PET-OMat-S+D3(BJ) (machine-learned potential) run on C14H4Te12 (P21) finished: cell volume (60 atoms) = 1228 Å³
HSE06+D3 run on indium monoselenide (InSe) (P-1) (remark: doubtful: it relaxed to a cell whose proportions differ from the given one's by over 8%) finished: cell volume = 113.0 Å³, number of formula units Z = 2, volume per atom = 28.25 Å³
PBEsol run on GaSbSeTe2 (C2) finished: unit cell volume = 572.4 Å³, number of formula units Z = 4, volume per atom = 28.62 Å³
rev-vdW-DF2 run on scandium monotelluride (ScTe) (P-6m2) finished: volume of the unit cell (2 atoms) = 50.10 Å³
HSE06 run on Hf2PdSi2 (C2/m) finished: conventional cell volume (20 atoms) = 331.9 Å³
MACE-MPA-0 (machine-learned potential) run on ordered Sn0.75Ge0.25O2 (Pmm2) finished: unit cell volume (24 atoms) = 284.6 Å³
SevenNet-l3i5+D3(BJ) (machine-learned potential) run on NaVO2 (R-3m) (remark: not the ground state) finished: cell volume V (hexagonal axes, 12 atoms) = 128.0 Å³
LDA run on Sr2Ge3Al (P-6m2) finished: unit-cell volume = 143.9 Å³, number of atoms in the cell = 6, volume per atom = 23.99 Å³
r²SCAN run on SrSnC (Immm) finished: unit-cell volume (48 atoms) = 1204 Å³
r²SCAN run on Ni7ZnP2 (I4/mmm) finished: volume of the conventional unit cell = 227.6 Å³, number of formula units Z = 2
PBE+U run on strontium iron tungstate (Sr2FeWO6) (P21/c) finished: cell volume = 265.0 Å³, number of formula units Z = 2, volume per atom = 13.25 Å³
PBEsol run on LuIn3 (Pm-3m) finished: unit cell volume (4 atoms) = 92.74 Å³
PBEsol run on PbCd2ZnSe4 (Cm) finished: unit cell volume = 903.8 Å³, number of formula units Z = 4, volume per atom = 28.24 Å³
PBE run on spinel zinc gallate finished: volume of the unit cell = 606.3 Å³, number of formula units Z = 8
r2SCANh run on bismuth tantalate (BiTaO4) (C2/c) finished: cell volume (Z = 4) = 314.4 Å³
SevenNet-0 (machine-learned potential) run on Mn4Ni3Pd (Im-3m) finished: unit-cell volume (Z = 2) = 215.3 Å³
r2SCAN+U run on LuTiO3 (Cc) finished: volume of the conventional unit cell (Z = 12) = 733.2 Å³
r2SCAN+rVV10 run on rubidium tetrafluoroaluminate (RbAlF4) (P4/mmm) finished: unit cell volume = 82.50 Å³, number of formula units Z = 1
HSE06 run on Ta2Al (P63/mmc) finished: cell volume V (Z = 2) = 101.9 Å³
WC run on LaHg3Al (I4mm) finished: cell volume (Z = 2) = 237.0 Å³
HSE06 run on CuGeAsTe (R3m) finished: cell volume V (hexagonal axes, 12 atoms) = 295.3 Å³
GFN1-xTB (tight binding) run on rocksalt gallium nitride (Fm-3m) finished: volume of the conventional unit cell (8 atoms) = 87.80 Å³
r2SCAN+rVV10 run on BaSr2Pd3 (Cmcm) finished: cell volume = 664.1 Å³, number of formula units Z = 4, volume per atom = 27.67 Å³
r²SCAN run on Zn47Cr15Zr2N64 (Cm) finished: volume of the unit cell = 2926 Å³, number of formula units Z = 2